Q: What does GGA-PBEsol give for ZnTe (F-43m)?
A: The magnetic moment is 0.0 μ_B/atom.